Computed values

[PBEsol] InAlN2 [P3m1], +0.5% uniaxial strain along [0001]: min. optical phonon freq. at Γ (imag. as negative) = 142.4 cm-1, average lattice thermal conductivity at 300 K = 86.55 W m⁻¹ K⁻¹, κL perpendicular to c at 300 K = 94.22 W m⁻¹ K⁻¹, lattice thermal conductivity parallel to c (300 K) = 71.19 W m⁻¹ K⁻¹, average κL at 300 K (isotopically pure) = 87.41 W m⁻¹ K⁻¹
[r2SCAN+rVV10] AgTe3 [No. 229]: λ_dip (reflectance) = 420 nm, R at the reflectance dip = 18 %
[r2SCAN+rVV10] Be3MgTe4 [No. 215], temperature: 300: lattice thermal conductivity along the c axis at 300 K (BTE, r2SCAN) = 20.04 W m⁻¹ K⁻¹
[r2SCAN] Pb3Cs4F10 [No. 139]: r²SCAN energy gap without spin-orbit interaction = 3.42 eV